Q: What does PBEsol give for YBiO4 (I4_1/amd, No. 141) (-2.4% equibiaxial strain in (001))?
A: The volume is 15 Å³ per atom.

Task: estimate the r²SCAN+rVV10 result for LiAsF6·3H2O (P63mc).
Answer: volume 9 Å³ per atom

Q: What does r²SCAN give for Magnéli phase V5O9 (P-1)?
A: The bulk modulus is 213 GPa.

Q: What does HSE06 give for LiYZn2Ge2 (P-3m1, No. 164)?
A: The calculated band gap is 0.0 eV.

Q: What does r²SCAN give for Ca2LaNi4In2 (C2/m)?
A: The interband ε2 (3 eV) is 8.8 and the interband ε2 (5 eV) is 4.4.

Q: What does r²SCAN+rVV10 give for 77SiO2–23SrO glass (mol%) (remark: a learned potential made the glass; the cells have voids; this method failed its lab check; its conductivities tend to be low)?
A: The Allen-Feldman thermal conductivity (100 K) is 0.386 W/(m K), the Allen-Feldman thermal conductivity (150 K) is 0.516 W/(m K), the Allen-Feldman thermal conductivity (200 K) is 0.607 W/(m K), the Allen-Feldman thermal conductivity (250 K) is 0.673 W/(m K), the Allen-Feldman thermal conductivity (400 K) is 0.793 W/(m K) and the Allen-Feldman thermal conductivity (500 K) is 0.838 W/(m K).

Q: What does r²SCAN give for CrMnRu (Imma, No. 74)?
A: The nearest neighbours (Cr–Mn) is 2.34 Å and the nearest neighbours (Mn–Ru) is 2.71 Å.

Q: What does PBEsol give for MgZnSe2 (Cmmm) (1 + 1 superlattice)?
A: The hole mass (harmonic mean over directions) is 0.614 m_e.